Simulation summary

## ZrSn2S6 (space group C2/m)
rVV10 results
me*: 0.65 m0

## C2H4N6O2 (space group #15)
r2SCAN+rVV10 results
me*: 14.00 m0

## K2TlMnCl8 (space group #2)
r2SCAN+U+rVV10 results
me*: 3.30 m0

## CaCu3Ga2Nb2O12 (space group #201)
r2SCAN results
me*: 7.50 m0

## rhodochrosite (MnCO3) (space group R-3c)
r2SCAN+U results
me*: 1.50 m0

## InGaS3 (space group Cmc21), -2.4% biaxial strain in the (010) plane
r2SCAN+D3(BJ) results
me*: 0.27 m0

## Pb2CdS2Se (space group #5)
r2SCAN+SOC results
remark: doubtful
me*: 0.21 m0

## Y4MgCr3O12 (space group P-1)
r2SCAN+U results
me*: 3.40 m0

## Mg4Zn4S5Se3 (space group #160)
PBEsol results
me*: 0.18 m0

## CuSiO3 (space group #51)
r2SCAN+rVV10 results
me*: 11.00 m0

## InGaPaCl6 (space group #163)
r2SCAN+rVV10 results
me*: 39.00 m0

## MgZn3Se2Te2 (space group #156)
r2SCAN results
me*: 0.15 m0